Simulation summary

HSEsol predicts that tetragonal SrHgIn3 in I4mm, no. 107 has a unit cell volume (Z = 2) of 269.8 Å³.

DFT-HSE06 predicts that Li3MoO3F3 in R3 has a volume of the unit cell (hexagonal axes) of 309.3 Å³, a number of formula units Z of 3 and a volume per atom of 10.31 Å³.

DFT-r2SCAN predicts that cubic TbAgPd6O8 in Pm-3, no. 200 has a volume of the conventional unit cell (16 atoms) of 193.1 Å³.

PET-MAD-S 1.6 (machine-learned potential) predicts that tetragonal CaMgSF2 in P4mm, no. 99 has a cell volume (5 atoms) of 80.67 Å³ and a volume per atom of 16.13 Å³.

DFT-r2SCAN gives Mg8Cu2Zn in Immm a volume of the conventional unit cell (Z = 2) of 415.6 Å³ and a volume per atom of 18.89 Å³.

MACE-MPA-0 (machine-learned potential) predicts that cubic Rb3Sr in Pm-3m, no. 221 has a unit cell volume of 325.2 Å³, a number of formula units Z of 1 and a volume per atom of 81.29 Å³.

r²SCAN+rVV10 predicts that monoclinic K2AuI in P2_1/m, no. 11 has a conventional cell volume of 291.3 Å³, a number of atoms in the cell of 8 and a volume per atom of 36.41 Å³.

DFT-r2SCAN predicts that hexagonal MoTcSi in P-62m, no. 189 has a volume of the unit cell (9 atoms) of 125.7 Å³ and a volume per atom of 13.97 Å³.

r²SCAN+rVV10 gives tetragonal KCo2As2 in I4/mmm, no. 139 a conventional cell volume of 187.3 Å³, a number of formula units Z of 2 and a volume per atom of 18.73 Å³.

DFT-r2SCAN predicts that LiYRh4 in R-3m has a cell volume (hexagonal axes, Z = 6) of 594.7 Å³.

PET-MAD-S 1.6 (machine-learned potential) gives trigonal NaCaLaF6 in P3, no. 143 a cell volume (Z = 1) of 118.8 Å³.

DFT-r2SCAN gives orthorhombic TiAuZnSn in Pmmm, no. 47 a conventional cell volume (4 atoms) of 69.69 Å³.

r²SCAN+rVV10 predicts that orthorhombic MgIrRuMnC in Pmmm, no. 47 (remark: not the ground state) has a volume of the unit cell (Z = 1) of 65.32 Å³ and a volume per atom of 13.06 Å³.

r²SCAN+rVV10 gives monoclinic Na3TcCl7 in Cm, no. 8 a unit cell volume of 599.5 Å³, a number of formula units Z of 2 and a volume per atom of 27.25 Å³.

DFT-r2SCAN gives tetragonal La5Cu2Au3Al15 in I4mm, no. 107 a unit cell volume of 1018 Å³ and a number of atoms in the cell of 50.

PET-OMAD-S (machine-learned potential) gives hexagonal Pd12ZrGe2Si3 in P-6, no. 174 a unit cell volume (18 atoms) of 261.6 Å³.

DFT-r2SCAN gives cubic ScZrFe4 in F-43m, no. 216 a volume of the conventional unit cell of 353.5 Å³ and a number of atoms in the cell of 24.

DFT-r2SCAN gives orthorhombic Ta3Nb3Si4 in Amm2, no. 38 a unit-cell volume (20 atoms) of 315.2 Å³ and a volume per atom of 15.76 Å³.

DFT-PBEsol predicts that tetragonal indium orthoniobate in P-4m2, no. 115 has a volume of the unit cell of 66.92 Å³, a number of atoms in the cell of 6 and a volume per atom of 11.15 Å³.

PET-OMat-S (machine-learned potential) gives monoclinic Sc6Bi2Se11S in Pm, no. 6 a conventional cell volume of 485.4 Å³ and a number of formula units Z of 1.

DFT-r2SCAN gives A15 V3Sb a volume of the unit cell (8 atoms) of 118.1 Å³.

r²SCAN+rVV10 predicts that monoclinic Ra2GeTe2Se2 in P2_1/m, no. 11 has a unit-cell volume (14 atoms) of 500.4 Å³ and a volume per atom of 35.74 Å³.

optB88-vdW gives monoclinic PdMoTe4 in P2/m, no. 10 a cell volume of 163.3 Å³ and a number of formula units Z of 1.

DFT-HSE06 predicts that Ta3Rh in Pm-3n has a unit cell volume of 135.0 Å³ and a number of atoms in the cell of 8.